Calculated properties

When trigonal LaAlTe3 (P3m1, no. 156) is calculated with MACE-MPA-0+D3(BJ) (machine-learned potential), the unit-cell volume (Z = 1) is 173.3 Å³.
We ran DFT-PBEsol on tetragonal SrCuH4 (I4/mcm, no. 140) and found that its cell volume V (Z = 4) is 280.0 Å³.
We ran DFT-PBE on orthorhombic BiTaO4 (Cmmm, no. 65) and found that its unit cell volume is 174.4 Å³ and its number of formula units Z is 2.
We ran MACE-MPA-0 (machine-learned potential) on ZrAg4 (I4/m) and found that its cell volume is 184.5 Å³ and its number of atoms in the cell is 10.
We ran DFT-r2SCAN on Pt2AuAl2 (P4/mbm) and found that its volume of the conventional unit cell is 154.0 Å³, its number of formula units Z is 2 and its volume per atom is 15.40 Å³.
We ran DFT-PBE on trigonal ordered Mg0.25Zn0.75Se (P3m1, no. 156) and found that its volume of the conventional unit cell is 195.5 Å³ and its number of atoms in the cell is 8.
We ran DFT-r2SCAN on tetragonal TaNbWMo (I4/mmm, no. 139) and found that its unit cell volume (16 atoms) is 267.5 Å³.
We ran HSE06+D3 on α-TiNI (Pmmn, no. 59) and found that its cell volume V is 118.0 Å³, its number of atoms in the cell is 6 and its volume per atom is 19.67 Å³.
We ran rev-vdW-DF2 on Rb2NaGaAs2 (Pmma) and found that its unit cell volume (Z = 2) is 385.7 Å³.
When orthorhombic Ca2ZrSnO6 (Pmm2, no. 25) is calculated with SevenNet-l3i5 (machine-learned potential), the volume of the conventional unit cell is 142.1 Å³, the number of atoms in the cell is 10 and the volume per atom is 14.21 Å³.
When ScGaIn2N4 (Pm) is calculated with optB88-vdW, the unit cell volume is 117.4 Å³ and the number of formula units Z is 1.
When Rb2KPOS3 (Cm) is calculated with DFT-r2SCAN, the unit cell volume (16 atoms) is 427.7 Å³.